Within a learned potential, amorphous Si0.77Y0.14Ta0.09Ox is found to have a mass density (ρ) of 3.045 g/cm^3, an atomic density of 66.575 atoms/nm³ and an average cation coordination number of 4.396. C<sub>14</sub>H<sub>10</sub>O<sub>6</sub>S (P2<sub>1</sub>/m, No. 11) was studied in r2SCAN+rVV10, where its ΔE(VB1–VB2) equals 0.00 eV. Y12Pd5In (Immm) was studied in DFT-r2SCAN, where its elastic stiffness constant C<sub>11</sub> equals 102 GPa, its elastic stiffness constant C<sub>12</sub> equals 39.1 GPa, its elastic stiffness constant C<sub>13</sub> equals 47.7 GPa, its elastic stiffness constant C<sub>22</sub> equals 94.8 GPa, its elastic stiffness constant C<sub>23</sub> equals 40.1 GPa and its elastic stiffness constant C<sub>33</sub> equals 108 GPa. Within DFT-r2SCAN, Ni<sub>3</sub>RhAs<sub>8</sub> (nickel rhodium arsenide) (P2/m, No. 10) is found to have an elastic stiffness constant C<sub>46</sub> of -3.3 GPa. Within r2SCAN+rVV10, Ca2Ag2ZnNi7 (Pm) is found to have a computed band gap of 0.00 eV. Within DFT-r2SCAN, Mo2CoRh (Pmmm) is found to have a mean Mo Bader volume of 13.8 Å³, a mean Co Bader volume of 11.9 Å³ and a mean Rh Bader volume of 15.9 Å³. Cu6SnO8 (Fm-3m) was studied in r2SCAN+U, where its max. atomic-sphere spin moment m<sub>s</sub> equals 0.62 μB and its stabilization energy of the best altermagnetic state over the best competing magnetic state equals -8.2 meV per magnetic atom. A substitutional Li impurity at the Ca site (Li<sub>Ca</sub>) in PbSb2O6-type CaSb<sub>2</sub>O<sub>6</sub> (in the growth that favours it most) was studied in r2SCAN with HSE06 band edges, where its formation energy with the Fermi level at midgap equals 1.60 eV. Within DFT-r2SCAN, LuCoH6 (R-3m) (+0.75% biaxial strain in the (0001) plane) is found to have a strain energy of 0.548 meV/atom and a mean in-plane stress (negative in compression) of 1.647 GPa. Mg<sub>2</sub>Cd<sub>3</sub>TeS<sub>4</sub> (I-4m2, No. 119) was studied in DFT-r2SCAN, where its net magnetization equals 0.00 μB per atom. Within DFT-r2SCAN, intermetallic VCo<sub>7</sub> (P-6m2, No. 187) is found to have a calculated density of 8.87 g/cm^3. Within GW (G0W0 from r2SCAN), BaBS<sub>3</sub> (P1, No. 1) is found to have a computed band gap of 3.18 eV. Within r2SCAN+rVV10, Cm2SiAt2 (P-3m1) is found to have an average QTAIM atomic volume of Cm of 22.6 Å³, a mean Si Bader volume of 32.4 Å³ and a mean At Bader volume of 48.8 Å³. intermetallic Hf<sub>6</sub>PtAl<sub>2</sub> (P-62m, No. 189) was studied in r2SCAN+SOC, where its density of electronic states g(E) within roughly 0.4 eV on either side of the Fermi level equals 0.769 states/eV per atom. Within DFT-r2SCAN, intermetallic NbAgIn<sub>2</sub> (P4/mmm, No. 123) is found to have a mean ε2 over 800–2500 nm (interband only, no Drude term) of 14. Within DFT-r2SCAN, Ta2Ni3Al (P63/mmc) is found to have a DOS at the Fermi level (SOC included) of 0.94 per eV per atom and a cohesive energy including spin-orbit coupling of 5.77 eV per atom. hexagonal InGaO3 (P63/mmc) was studied in QSGW, where its computed direct band gap equals 4.701 eV. Measurements on InGaO3 (β-Ga2O3 type, C2/m) find a band gap of 3.3 eV (approximate). intermetallic BaPtSn<sub>4</sub> (Cmcm, No. 63) was studied in DFT-r2SCAN, where its n(Ba 5p) per atom summed over filled states equals 5.9, its occupied Ba 5p band center relative to the Fermi level equals -14.04 eV, its n(Pt 5d) per atom summed over filled states equals 9.1, its occupied Pt 5d band center relative to the Fermi level equals -3.88 eV, its n(Sn 5s) per atom summed over filled states equals 1.6 and its occupied Sn 5s band center relative to the Fermi level equals -7.15 eV. intermetallic CaAu<sub>3</sub>Ga (110) (Pa-3, No. 205) (terminated by half a layer of Ca<sub>2</sub>Ga<sub>2</sub>, with Au beneath) was studied in DFT-r2SCAN, where its isotropic surface stress f (tensile positive) equals 1.3 N/m. Within DFT-r2SCAN, monoclinic Nb<sub>6</sub>C<sub>5</sub> (C2/m, No. 12) is found to have a worst-axis ρ<sub>0λ</sub> of 20.3 ×10⁻¹⁶ Ω m². Ni3Ir2Pt2 (C2/m) was studied in DFT-r2SCAN, where its G-modulus equals 106 GPa, its Young's modulus equals 280 GPa, its Poisson's ratio equals 0.32, its calculated density equals 17.1 g/cm^3, its bulk modulus equals 253 GPa and its universal anisotropy index (5G_V/G<sub>R</sub> + K<sub>V</sub>/K<sub>R</sub> − 6) equals 0.71. Within r2SCAN+rVV10 with HSE06 band edges, Zr on Sc's site in ScOCl (Pmmn) is found to have a transition level ε(+/0) measured from the VBM of 4.81 eV, a donor ionization energy (+/0) of 1.19 eV, an acceptor ionization energy (0/-) of 5.37 eV, a transition level ε(0/-) measured down from the CBM of 0.63 eV, a transition level ε(-/2-) measured from the VBM of 5.79 eV and a transition level ε(-/2-) measured down from the CBM of 0.21 eV. CuMgP<sub>2</sub>O<sub>7</sub> (P2<sub>1</sub>/c, No. 14) was studied in DFT-r2SCAN, where its effective mass of holes in a direction inclined at 14° to [10−1] equals 24 mₑ, its effective mass of holes in a direction inclined at 3° to [101] equals 41 mₑ and its m*<sub>h</sub>,b equals 42 mₑ. A neutral F vacancy (V<sub>F</sub>) (3-fold site) in CsMnF<sub>4</sub> (cesium manganese fluoride) (P4/n, No. 85) (24-atom cell) was studied in PBEsol+DMFT, where its largest persistent d-electron local moment in the paramagnet equals 4.898 μB and its highest instantaneous on-site magnetic moment of the d electrons equals 4.908 μB. Within DFT-r2SCAN, K3NaCu2F9 (P-3m1) is found to have an energy above the convex hull of 21 meV/atom, a cohesive energy of 3.81 eV per atom and a calculated density of 3.64 g/cm^3. Y<sub>8</sub>SiP<sub>3</sub>Se<sub>4</sub> (R-3m, No. 166) was studied in DFT-r2SCAN (remark: metallic, and in good metals electrons carry most of the heat), where its bulk-to-shear modulus ratio equals 1.49, its longitudinal wave velocity equals 5.58 km/s, its v<sub>t</sub> equals 3.32 km/s, its mean acoustic wave velocity equals 3.68 km/s, its Θ<sub>D</sub> equals 381 K and its glass limit of κ<sub>lat</sub> equals 0.82 W/(m·K). Gd<sub>2</sub>Mn<sub>3</sub>Sb<sub>4</sub>S<sub>12</sub> (P-1, No. 2) was studied in DFT-r2SCAN, where its elastic stiffness constant C<sub>44</sub> equals 27.5 GPa, its elastic stiffness constant C<sub>55</sub> equals 21.4 GPa, its elastic stiffness constant C<sub>66</sub> equals 27.8 GPa, its elastic stiffness constant C<sub>14</sub> equals 1.7 GPa, its elastic stiffness constant C<sub>15</sub> equals -11.0 GPa and its elastic stiffness constant C<sub>16</sub> equals -4.5 GPa. Within DD-RSH-CAM, a substitutional S impurity at the P site (S<sub>P</sub>) in In<sub>3</sub>AsP<sub>2</sub> (Cc, No. 9) (site 4a at 0.38 0.42 0.13) is found to have a transition level ε(+/0) measured from the VBM of 1.12 eV and a donor ionization energy (+/0) of 0.00 eV. Within r2SCAN+rVV10 and r2SCAN, YbBr<sub>2</sub> (ytterbium bromide) (Pbca, No. 61) is found to have an electron Fröhlich parameter α<sub>e</sub> of 1.82, a polaron binding energy E<sub>pol</sub> (electron) of 31 meV, a polaronic electron mass of 0.40 mₑ and an average longitudinal optical (LO) phonon energy of 17 meV. Within r2SCAN+U, NaUGeO<sub>5</sub> (C2/c, No. 15) is found to have a mean atoms-in-molecules (AIM) charge on Na of 0.91 e, a mean atoms-in-molecules (AIM) charge on U of 2.92 e, a mean atoms-in-molecules (AIM) charge on Ge of 2.47 e and a mean atoms-in-molecules (AIM) charge on O of -1.26 e. intermetallic MgCuZn<sub>2</sub> (I4/mmm, No. 139) was studied in WC, where its density of electronic states g(E) within roughly 0.2 eV on either side of the Fermi level equals 0.245 states/eV per atom and its average band velocity magnitude at E<sub>F</sub> equals 10.64 10⁵ m/s. Mg<sub>2</sub>MoO<sub>4</sub> (magnesium molybdenum oxide) (P4<sub>1</sub>22, No. 91) was studied in r2SCAN+U, where its c<sub>V</sub>(298 K) equals 0.618 kJ/(kg K).